Calculated properties

When trigonal GeSi5C5Sn (space group No. 156) (at 10 GPa) is calculated with GFN1-xTB (tight binding), the lowest optical-branch frequency at the BZ center (negative for an imaginary mode) is 64.65 cm-1.
We ran GGA-PBEsol on rhombohedral Na2SrSnBr6 (space group No. 146) and found that its lowest optical-branch frequency at the BZ center (negative for an imaginary mode) is 41.58 cm-1, its average high-frequency dielectric constant is 3.640, its long-wavelength index of refraction (isotropic average) is 1.908 and its Δn (ne − no) is -0.005.
We ran PET-OMat-S (machine-learned potential) on CaMn2O5 (space group Pmmn) and found that its lowest optical-branch frequency at the BZ center (negative for an imaginary mode) is 89.78 cm-1.
We ran HISS on KMgCuS2 (space group P2/c) and found that its lowest optical-branch frequency at the BZ center (negative for an imaginary mode) is 57.32 cm-1.